| compound | theory | remark | work function of the parted electrode [eV] | unrelaxed work of separation [J/m²] |
|---|---|---|---|---|
| crystalline Ag3Ni on an a-Al2O3 substrate, interfacial oxygen 4.5 nm⁻² | r2SCAN | a learned potential made the glass | 5.387 | 2.396 |